Crystal  Space group  Theory  Remark  Result
V$_{5}$MoFe$_{4}$  P4/mmm, no. 123  MACE-MPA-0 (machine-learned potential)  -  volume of the conventional unit cell 125.7 Å³; number of formula units Z 1
HgCd$_{3}$STe$_{3}$  P3m1, no. 156  PBEsol+U  -  cell volume (8 atoms) 254.8 Å³
face-centered cubic elemental tantalum  -  MACE-MPA-0 (machine-learned potential)  -  unit cell volume (4 atoms) 74.45 Å³
HgCdBi$_{2}$  P2$_{1}$2$_{1}$2$_{1}$, no. 19  DFT (r2SCAN)  -  unit cell volume (16 atoms) 519.8 Å³
Zr$_{3}$TiIn$_{2}$C$_{2}$  P3m1, no. 156  DFT (r2SCAN)  -  volume of the unit cell 140.7 Å³; number of atoms in the cell 8
Cu$_{3}$Sc$_{3}$SiSe$_{8}$  P$\bar{4}$, no. 81  PET-OMat-S (machine-learned potential)  -  unit cell volume (Z = 1) 376.6 Å³
CrGe$_{3}$  Cmmm, no. 65  DFT (r2SCAN)  -  cell volume 1306 Å³; number of formula units Z 16
MgPd2As  Cmcm  CHGNet 0.3.0 (machine-learned potential)  doubtful: it relaxed to a cell whose proportions differ from the given one's by over 8%  unit-cell volume 266.9 Å³; number of formula units Z 4
GdMo$_{2}$Al$_{4}$  I4/mmm, no. 139  DFT (r2SCAN)  -  unit cell volume 242.5 Å³; number of atoms in the cell 14
Bi$_{2}$S$_{3}$ (bismuth sulphide)  R$\bar{3}$m, no. 166  DFT (r2SCAN)  -  conventional cell volume (hexagonal axes, Z = 3) 409.6 Å³
CdBi$_{4}$Sb$_{4}$Se  R3m, no. 160  hybrid DFT (HSE06)  -  volume of the conventional unit cell (hexagonal axes) 1258 Å³; number of atoms in the cell 30; volume per atom 41.94 Å³
Fe$_{2}$WCSn  P4/mmm, no. 123  PET-OMat-S (machine-learned potential)  -  volume of the conventional unit cell 65.54 Å³; number of atoms in the cell 5
RbLi2TaSi4O12  C2, No. 5  DFT (r2SCAN)  -  conventional cell volume (40 atoms) 481.6 Å³; volume per atom 12.04 Å³
B1 scandium monophosphide  -  DFT (PBEsol)  -  unit-cell volume 144.7 Å³; number of atoms in the cell 8
Sn$_{2}$(SO$_{4}$)F$_{2}$·H$_{2}$O  P2$_{1}$/c, no. 14  r2SCAN+rVV10  -  volume of the conventional unit cell 624.5 Å³; number of formula units Z 4
Co$_{2}$PtIr$_{2}$Al$_{3}$  Pmm2, no. 25  DFT (PBEsol)  -  unit-cell volume 103.8 Å³; number of formula units Z 1
orthorhombic disilver chromate  -  LAK  -  unit cell volume (28 atoms) 404.0 Å³
K$_{2}$SrCdSb$_{2}$  Pmc2$_{1}$, no. 26  DFT (PBEsol)  -  conventional cell volume 392.4 Å³; number of formula units Z 2; volume per atom 32.70 Å³
LaPdCuGa  R3m, no. 160  PET-OMat-S (machine-learned potential)  -  volume of the conventional unit cell (hexagonal axes, 12 atoms) 246.7 Å³
TaIrCoNi  I-4m2  DFT (r2SCAN)  -  cell volume V 106.8 Å³; number of formula units Z 2; volume per atom 13.35 Å³
Si$_{2}$ICl  P3m1, no. 156  r2SCAN+rVV10  -  volume of the conventional unit cell 111.8 Å³; number of formula units Z 1; volume per atom 27.96 Å³
hexagonal vanadium diboride  -  DFT (PBEsol)  -  volume of the conventional unit cell (Z = 1) 23.03 Å³
CaCdOS  P6$_{3}$mc, no. 186  MACE-MPA-0 (machine-learned potential)  -  cell volume (8 atoms) 160.4 Å³
α-lithium metagallate  -  DFT (PBE)  -  volume of the unit cell (hexagonal axes, 12 atoms) 111.5 Å³; volume per atom 9.296 Å³